First-principles data

Q: What does DFT-r2SCAN give for tetragonal Sr2Ag4Zn3Al in P-4m2, #115?
A: The enthalpy of formation is -0.21 eV atom⁻¹.

Task: estimate the r2SCAN+U result for monoclinic Mn4W2O9 in Cc, #9.
Answer: calculated smallest direct band-gap energy E_g,dir 1.52 eV

Q: What does DFT-r2SCAN give for LaPtIn4 in Cmcm?
A: The enthalpy of formation is -0.70 eV atom⁻¹.

Q: What does DFT-r2SCAN give for HfCo4Al in F-43m?
A: The Hf 5d partial density of states at the Fermi level per eV per Hf atom is 0.40, the Co 3d partial density of states at the Fermi level per eV per Co atom is 1.32 and the Al 3p partial density of states at the Fermi level per eV per Al atom is 0.31.

Q: What does DFT-r2SCAN give for tetragonal Sr2BiAlO6 in I4/m, #87?
A: The average volume of strontium atoms by Bader partitioning is 15.7 Å3, the average volume of bismuth atoms by Bader partitioning is 11.6 Å3, the average volume of aluminum atoms by Bader partitioning is 3.3 Å3 and the average volume of oxygen atoms by Bader partitioning is 13.1 Å3.

Q: What does DFT-r2SCAN give for tetragonal AgCu2SiS4 in I-42m, #121?
A: The free-carrier plasma frequency is 1.95 eV, the Fermi velocity v_F (rms) is 1.85 ×10⁵ m/s, the product of electrical resistivity ρ and carrier mean free path λ is 26.8 ×10⁻¹⁶ Ω m², the lowest free-carrier plasma energy is 1.75 eV, the ω_p,max is 2.05 eV and the product of resistivity and electron mean free path along the most favourable axis is 24.4 ×10⁻¹⁶ Ω m².

Q: What does DFT-PBEsol give for hexagonal AlB2N3 in P63mc, #186?
A: The median optical transition energy E_med is 10.19 eV.

Task: estimate the DFT-r2SCAN result for orthorhombic Sr4Pd3Zn in Pmm2, #25.
Answer: lightness (L*) 76, CIELAB a* -1, colour coordinate b* 8 and chroma (C*_ab) 8

Q: What does DFT-PBEsol give for the monoclinic Cs2TeO2F4(010) surface in C2/m, #12 (9.4 Å slab)?
A: The surface ionization potential (IP) is 6.21 eV.

Experiment gives RuAsS (P21/c) a density of 7.08 g/cm³ (arsenopyrite type, 298 K, X-ray density).
Task: estimate the DFT-r2SCAN result for arsenopyrite-type RuAsS.
Answer: E_hull 0.0 meV/atom, cohesive energy 4.64 eV atom⁻¹ and mass per unit volume 7.09 g/cm3

Q: What does DFT-r2SCAN give for orthorhombic Pd3Pt in Pmm2, #25?
A: The enthalpy of formation is 0.02 eV atom⁻¹.

Q: What does PET-MAD-S 1.6+D3(BJ) (machine-learned potential) give for a nanosheet of monoclinic ThSe2Cl2 in C2/m, #12 (1-layer)?
A: The cleavage energy E_cl is 0.24 J m⁻².

Q: What does DFT-PBEsol give for trigonal HfPdNiAl in P-3m1, #164?
A: The density of states N(E) averaged over approximately E_F ± 0.2 eV is 0.557 states/eV per atom.

Task: estimate the DFT-r2SCAN result for monoclinic Cr3Rh4 in C2/m, #12.
Answer: T_ord (mean field) 1230 K, paramagnetic Curie–Weiss temperature -1030 K and energy width of the spin-wave spectrum 341 meV

Task: estimate the DFT-r2SCAN result for monoclinic SrAl2H8 in C2/m, #12.
Answer: calculated smallest direct band-gap energy E_g,dir 4.51 eV

Task: estimate the r2SCAN+rVV10 result for Sb-121 Mossbauer data on triclinic Ag2AlSbSe4 in P1, #1.
Answer: Sb Mössbauer shift δ (w.r.t. InSb) -5.98 mm/s, eQV_zz(Sb) 4.50 mm/s, principal component of the electric field gradient at the antimony site -10.3 ×10²¹ V/m² and EFG asymmetry parameter η at the Sb site 0.18

Task: estimate the r2SCAN+rVV10 result for monoclinic PtGeS3 in C2/m, #12 (T = 300 K).
Answer: κ-weighted median phonon group velocity for transport along the least conductive direction 0.91 km s⁻¹ and median lifetime of phonons carrying heat along the worst-conducting direction 30 ps

Task: estimate the r2SCAN+rVV10 result for trigonal Cs4Au6S5 in P31m, #157 (T = 300 K).
Answer: lattice heat conductivity 0.49 W/m-K, isotopically pure lattice thermal conductivity 0.49 W/m-K, phonon thermal conductivity κ_ph in grains of size 100 nm 0.44 W/m-K, lattice component of thermal diffusivity 0.40 mm²/s, C_V/V 1.24 MJ/(m³ K) and anharmonic phonon linewidth as a percentage of phonon frequency (weighted by heat capacity) 3.8

Q: What does DFT-r2SCAN give for rhombohedral K3NaOsO6 in R-3c, #167?
A: The principal component of the electric field gradient at the potassium site is -1.89 ×10²¹ V/m², the EFG asymmetry parameter η at the K site is 0.67, the K NQCC (absolute value) is 2.75 MHz, the highest pure quadrupole resonance frequency of potassium is 1.48 MHz, the principal component of the electric field gradient at the sodium site is -1.58 ×10²¹ V/m² and the EFG asymmetry parameter η at the Na site is 0.00.

Q: What does DFT-r2SCAN give for urusovite CuAlO(AsO4)?
A: The electron DOS mass m_de is 11 m0, the electron effective density of states (Nc) at 300 K is 9.5e+20 cm^-3, the energy of the next same-spin conduction band above the lowest conduction band is 0.00 eV, the effective mass (holes) is 15 m0, the DOS effective mass m*_DOS (holes) is 12 m0 and the 300 K effective density of valence-band states N_V is 9.9e+20 cm^-3.

Task: estimate the r2SCAN+rVV10 result for non-crystalline GeAsPSe (atomic ratio Ge:As:P:Se = 11:9:12:68) (remark: a learned potential made the glass).
Answer: high-frequency dielectric constant ε_∞ 7.33 and static relative permittivity 13.1

Task: estimate the DFT-r2SCAN result for monoclinic Mg8Rh2Ga in C2/m, #12.
Answer: minimum magnesium–rhodium bond distance d_min 2.65 Å and minimum magnesium–gallium bond distance d_min 2.81 Å

Q: What does r2SCAN+rVV10 give for CsKSiSeS2 in C2/m (at 300 K)?
A: The frequency below which phonons contribute 50% of κ_L in 100 nm grains is 32 cm^-1 and the frequency below which phonons contribute 90% of κ_L in 100 nm grains is 84 cm^-1.

Task: estimate the DFT-r2SCAN result for half-Heusler GdPtSb.
Answer: rms vibrational amplitude of gadolinium along a single axis at T = 0 K 0.031 Å, rms vibrational amplitude of platinum along a single axis at T = 0 K 0.033 Å and rms vibrational amplitude of antimony along a single axis at T = 0 K 0.034 Å